- K3NaOs2O8 (space group P-3m1), 189Os Mössbauer effect: r2SCAN isomer shift δ at the Os site referred to the iridium-189 source -1.54 mm/s
- Tl2OsCl6 (space group I4/mmm), 189Os Mössbauer effect: r²SCAN+rVV10 isomer shift δ at the Os site referred to the iridium-189 source 0.93 mm/s